We ran r²SCAN on Sb-121 Moessbauer spectrometry of tetragonal CaIrSb$_{2}$ (space group P4/nmm) and found that its average isomer shift relative to InSb is -0.29 mm/s.
We ran r2SCAN+rVV10 on Sb-121 Moessbauer spectrometry of tetragonal Ba$_{2}$PtAu$_{3}$Sb$_{4}$ (space group P$\bar{4}$m2) and found that its average isomer shift relative to InSb is -0.65 mm/s.
We ran r2SCAN+rVV10 on the 121Sb Mössbauer spectrum of Ca3GaSb3 (space group Cmce) and found that its average isomer shift relative to InSb is 1.03 mm/s.
We ran r2SCAN+rVV10 on Sb-121 Moessbauer spectrometry of triclinic RbSb$_{2}$Br$_{7}$ (space group P$\bar{1}$) and found that its average isomer shift relative to InSb is -7.81 mm/s.